First-principles data

| crystal | symmetry | case | lab value | theory | remark | result |
|---|---|---|---|---|---|---|
| orthorhombic MnFeIr$_{2}$Co$_{2}$In$_{2}$ | I222 | - | - | DFT-r2SCAN | - | cell volume per atom 15 A^3/atom |
| C2H8CdN4O8Re2S2 | P-1 | - | - | DFT-HSE06 | - | calculated band gap 4.0 eV |
| AlAs | - | Cr migration by the interstitial mechanism, zinc-blende, charge +1, unpaired electrons: 5 | - | DFT-r2SCAN | - | activation energy for 3D migration 0.73 eV |
| hexagonal Pd$_{3}$In | P6$_{3}$/mmc | - | - | DFT-r2SCAN | - | density ρ 11.26 g/cc; E$_{hull}$ (compound itself excluded from the hull) 26 meV atom⁻¹; cohesive energy 4.15 eV per atom; electronic DOS g(E$_{F}$) 0.46 per eV per atom |
| orthorhombic Nb$_{12}$Sn$_{3}$Bi | Pmmm | - | - | DFT-r2SCAN | - | imaginary part of the dielectric constant due to interband transitions at 0.5 eV 77; imaginary part of the dielectric constant due to interband transitions at 0.75 eV 51; imaginary part of the dielectric constant due to interband transitions at 1 eV 36; imaginary part of the dielectric constant due to interband transitions at 1.25 eV 38; imaginary part of the dielectric constant due to interband transitions at 1.5 eV 35; imaginary part of the dielectric constant due to interband transitions at 2 eV 26 |
| SrCaCu2H6 | C2/c | - | - | DFT-HSE06 | - | calculated band gap 2.0 eV |
| Na2BeF4 | P21/c | - | density 2.477 g/cm³ (γ', monoclinic, 293 K, pycnometry) | DFT-r2SCAN | - | formation energy relative to the convex hull 0.0 meV atom⁻¹; cohesive energy 4.60 eV per atom; density ρ 2.57 g/cc |
| monoclinic Cs$_{2}$MgCrBr$_{6}$ | C2/m | - | - | r2SCAN+U+rVV10 | - | calculated min. direct gap 1.18 eV |
| trigonal Li$_{2}$HfI$_{6}$ | P$\bar{3}$1m | - | - | PET-OMAD-S+D3(BJ) (machine-learned potential) | - | cell volume per atom 30 A^3/atom |
| tetragonal VCoNiZn | P4mm | - | - | DFT-r2SCAN | - | electric field gradient (EFG) V$_{zz}$ at zinc nuclei -3.07 ×10²¹ V/m²; asymmetry parameter of the electric field gradient at Zn 0.00; magnitude of the Zn quadrupole coupling constant 9.07 MHz; Zn NQR frequency ν$_{NQR}$ (highest line) 2.72 MHz |
| tetragonal Ca$_{2}$Cu$_{6}$P$_{5}$ (001) | I4/mmm | outermost layer a half layer of Ca, subsurface P | - | DFT-r2SCAN | - | workfunction 2.6 eV |
| tetragonal TiMoIr6 | P4/mmm, no. 123 | - | - | DFT-r2SCAN | - | shear modulus μ 229 GPa; elastic modulus (E) 562 GPa; Poisson ratio (ν) 0.23; density ρ 18.8 g/cc; bulk modulus 342 GPa; elastic anisotropy index Aᵁ 0.28 |
| inverse Heusler Mn$_{2}$FeGa | F$\bar{4}$3m | - | - | PBEsol+DMFT | - | max. long-lived d moment (PM state) 2.456 μ_B; maximum short-time (τ = 0) d-shell moment 2.895 μ_B |
| rhombohedral Cs$_{6}$VF$_{12}$ | R$\bar{3}$ | - | - | DFT-HSE06 | - | magnitude of the largest F magnetic moment within atomic spheres 0.15 μ_B |
| tetragonal Ti$_{3}$Pt$_{4}$Bi$_{2}$Sb$_{2}$ | I$\bar{4}$2m | evaluated at temperature T = 300 K | - | DFT-r2SCAN | - | median mean free path of heat carriers 140 nm; median speed of heat-carrying phonons 1.9 km s⁻¹; median relaxation time τ of the heat carriers 64 ps |
| monoclinic BaBi$_{2}$Ga$_{2}$O$_{7}$ | C2 | - | - | DFT-r2SCAN | - | electron Fröhlich coupling constant 3.39; E$_{b}$ (electron polaron) 149 meV; polaron mass for electrons 2.2 mₑ; effective LO phonon energy ħω_LO 42 meV |
| alpha-GaPO$_{4}$ | - | point defect N$_{\mathrm{O}}$, 6c site (0.13, 0.73, 0.8) | - | r2SCAN with HSE06 band edges | - | (0/1+) level relative to the valence band maximum 1.43 eV; (0/1+) level's depth below the conduction band minimum 5.25 eV; (1−/0) level relative to the valence band maximum 3.32 eV; (1−/0) level's depth below the conduction band minimum 3.37 eV |
| cubic ordered Ga$_{0.25}$Al$_{0.75}$As | P$\bar{4}$3m | point defect Si$_{\mathrm{Ga}}$, under the most favorable growth conditions for the defect | - | r2SCAN with HSE06 band edges | - | E$_{form}$ (E$_{F}$ at midgap) 0.32 eV |
| AuSbS2 | R-3m | - | - | r2SCAN+rVV10 | - | effective hole mass parallel to the ab plane 0.83 mₑ; m$_{h}$* along c 0.41 mₑ |
| monoclinic WO$_{3}$ | P2$_{1}$/c | - | WO3 (phase not stated): Debye temperature 380 K (1 to 55 K, calorimetric, heat capacity) | DFT-r2SCAN | - | Pugh's ratio B/G 1.27; longitudinal speed of sound 4.55 km s⁻¹; S-wave velocity V$_{S}$ 2.82 km s⁻¹; v$_{m}$ 3.11 km s⁻¹; Debye temp. 387 K; κ$_{ph}$,min 0.99 W/m-K |
| SrB2O3(OH)2 | P31m | - | - | r2SCAN+rVV10 | - | density ρ 3.93 g/cc; E$_{hull}$ (compound itself excluded from the hull) 198 meV atom⁻¹; cohesive energy 5.57 eV per atom |
| tetragonal SrPdGe | I4$_{1}$md | - | - | DFT-r2SCAN | - | R at λ = 450 nm 48 %; R at λ = 550 nm 51 %; R at λ = 633 nm 50 %; R at λ = 650 nm 49 % |
| Hf3GeN | Cmcm | - | - | DFT-r2SCAN | metallic, and in good metals electrons carry most of the heat | electronic thermal conductivity from the Wiedemann–Franz law at 300 K 21 W/m-K; Pugh's ratio B/G 1.77; longitudinal speed of sound 4.98 km s⁻¹; S-wave velocity V$_{S}$ 2.83 km s⁻¹; v$_{m}$ 3.14 km s⁻¹; Debye temp. 370 K; κ$_{ph}$,min 0.93 W/m-K |
| YAl2 | P63/mmc | - | - | DFT-r2SCAN | - | net spin moment 0.0 μB per atom |